DFT results

Task: estimate the DFT (r2SCAN) result for monoclinic TaTi3N in C2/m.
Answer: absorptive part of the interband relative permittivity at 3 eV 15 and absorptive part of the interband relative permittivity at 5 eV 9.9

Task: estimate the DFT (r2SCAN) result for trigonal Mg2SrP2 in P-3m1 (at 300 K).
Answer: lattice thermal conductivity along the a axis 8.0 W m⁻¹ K⁻¹, b-axis lattice thermal conductivity 8.0 W m⁻¹ K⁻¹ and c-axis lattice thermal conductivity 6.3 W m⁻¹ K⁻¹

Task: estimate the DFT (r2SCAN) result for orthorhombic PtPdTa2 in Cmmm.
Answer: elastic modulus c44 141 GPa, elastic modulus c55 33.6 GPa and elastic modulus c66 140 GPa

Q: What does r²SCAN with hybrid band edges give for the a-Ta0.5Tm0.5O1.71N0.19/4H-SiC interface (remark: a learned potential made the glass; 4f levels left out)?
A: The hole tunneling barrier is 1.85 eV.

Task: estimate the r²SCAN+rVV10 result for P63cm YInO3(10-10) on F-43m ScPtSb(100).
Answer: ideal work of separation 1.94 J/m2, shortest film–substrate distance 1.91 Å and interface dipole Δ -0.88 eV

Q: What does r²SCAN+rVV10 give for monoclinic TiTeS in P2_1/m?
A: The wavelength of the dip in reflectivity is 420 nm and the minimum reflectance of the dip is 30 %.

Q: What does DFT (r2SCAN) give for monoclinic Pt2SrAs2 in P2_1/c?
A: The electric field gradient (EFG) Vzz at strontium nuclei is -1.92 ×10²¹ V/m², the η of the EFG at Sr is 0.18, the size of the Sr NMR quadrupolar coupling CQ is 14.1 MHz and the Sr NQR frequency ν_NQR (highest line) is 2.35 MHz.

Task: estimate the r²SCAN with HSE06 band edges result for antisite copper on the zinc sublattice in orthorhombic CZTS in Pmn2_1 (in the growth that favours it most).
Answer: E_f(q = 0, EF = E_VBM) 0.67 eV and E_f(q = -1, EF = E_VBM) 0.78 eV

Task: estimate the HISS result for tetragonal CuPd8(110) in I4/mmm (17.3 Å film).
Answer: electron work function 5.1 eV

Q: What does r²SCAN+rVV10 give for monoclinic C2H13B11KNO in C2/m?
A: The elastic modulus c46 is -1.7 GPa.

Task: estimate the PBEsol+DMFT result for hexagonal GaCrTaC in P-6m2.
Answer: maximum dynamically screened moment of a d shell in the paramagnetic state 0.692 μ_B and largest equal-time local magnetic moment of any d shell 2.084 μ_B

Q: What does DFT (r2SCAN) give for nitrogen replacing oxygen adjacent to nitrogen replacing oxygen in α-quartz silica in P3_221 (remark: the host may rearrange around N_O–N_O(+2))?
A: The pair binding energy (energy released on pairing) for (N_{O}-N_{O})•• from N_{O}• + N_{O}• is 1.43 eV.

Q: What does vdW-DF3-opt1 give for β-lead dioxide in P4_2/mnm (+2.4% biaxial strain in the (100) plane)?
A: The calculated min. direct gap is 0.282 eV.

Task: estimate the DFT (r2SCAN) result for orthorhombic AlBa4Ge3 in Pmm2.
Answer: 4p orbital population per Ge atom (occupied states) 3.6 and occupied Ge 4p band center relative to the Fermi level -1.92 eV

Task: estimate the DFT (r2SCAN) result for cubic ReHoBa2O6 in Fm-3m.
Answer: max. spin moment in a sphere (excl. 4f moments) 0.87 μ_B

Task: estimate the DFT (r2SCAN) result for the (011) surface of Ge(SeO3)2 in P21/c (ending in O over Se and O).
Answer: vertical relaxation of surface oxygen (negative towards the centre of the slab) -1.67 Å

Q: What does DFT (r2SCAN) give for cubic AgRhSm2(331) in Fm-3m?
A: The electron work function is 3.0 eV.

Task: estimate the hybrid DFT (HSE06) result for trigonal AgMgCl3(10-10) in P-31m (17.0 Å film).
Answer: conduction band minimum below the vacuum level 3.7 eV

Q: What does r²SCAN+U give for monoclinic FeZnGe2O6 in C2/c?
A: The Néel temperature is 20 K, the mean-field estimate of the ordering temperature is 39 K, the ΘCW is 24 K, the energy span of the magnon dispersion is 8.9 meV, the maximum magnon velocity is 0.87 km s⁻¹ and the lowest spin-wave speed c_min is 0.59 km s⁻¹.

Task: estimate the HSE06 with spin–orbit coupling result for holes in monoclinic GeBr2F10 in P2_1/c (remark: The holes are so heavy that they may hop rather than move in bands, which the calculation assumes).
Answer: Seebeck coefficient S at T = 900 K and doping concentration 1e+18 cm⁻³ 848 μV/K, Seebeck coefficient S at T = 900 K and doping concentration 1e+19 cm⁻³ 650 μV/K, Seebeck coefficient S at T = 900 K and doping concentration 1e+20 cm⁻³ 451 μV/K and Seebeck coefficient S at T = 900 K and doping concentration 1e+21 cm⁻³ 250 μV/K

Task: estimate the DFT (r2SCAN) result for orthorhombic MnTiSb in Pnma.
Answer: density of states at the Fermi energy 0.29 per eV per atom

Q: What does hybrid DFT (HSE06) give for monoclinic CuC10N3H9Cl2 in C2?
A: The calculated smallest direct gap is 2.40 eV.

Q: What does DFT (r2SCAN) give for tetragonal AlSr2Ba in P4/mmm?
A: The magnetic moment per atom is 0.0 Bohr magnetons per atom.

Q: What does r²SCAN with HSE06 band edges give for a native germanium interstitial in trirutile-type lithium hexafluorogermanate (in the growth that favours it most) (remark: further charges may be stable)?
A: The E_form (EF at midgap) is 2.04 eV.

Task: estimate the rev-vdW-DF2 result for HfTiPd4Al2 in P-6m2.
Answer: electronic DOS in a window of about ±0.2 eV centered on the Fermi energy 0.655 states/eV per atom

Task: estimate the r²SCAN+rVV10 result for tetragonal La4Sr2P3O2 in I4/mmm.
Answer: B0 73 GPa

Q: What does DFT (r2SCAN) give for monoclinic Ga2Pt4Ni3 in C2/m?
A: The total ms (with SOC) is 1.91 μB per formula unit.

Task: estimate the r²SCAN+U result for monoclinic CoNiLa3SrO8 in Pm.
Answer: band-gap shift per unit pressure -2.6 meV/GPa, calculated V(dE_g/dV) 0.39 eV, calculated rate of change of the minimum vertical gap with the natural logarithm of volume 0.39 eV, normalized volume derivative of the magnetic moment, (V/M)(dM/dV) 0.24 and modulus of hydrostatic compression 152 GPa

Q: What does DFT (r2SCAN) give for tetragonal AlMoIr2 in P4/mmm?
A: The R(450 nm) is 56 %, the R(550 nm) is 63 %, the R(633 nm) is 60 % and the R(650 nm) is 58 %.

Q: What does hybrid DFT (HSE06) give for lanthanum replacing zirconium adjacent to titanium replacing zirconium in m-zirconia (remark: the host may rearrange around La_Zr–Ti_Zr(+2); shallow levels aren't counted)?
A: The highest thermodynamically stable charge state is 2 e.

Task: estimate the r²SCAN+D3(BJ) result for a sheet of trigonal TeAsCl in P3m1 (1 layer).
Answer: cleaving energy 0.4 J/m2

Task: estimate the r²SCAN+D3(BJ) result for a sheet of monoclinic W3Ta2S8Se2 in Cm (2 layers).
Answer: cleaving energy 0.5 J/m2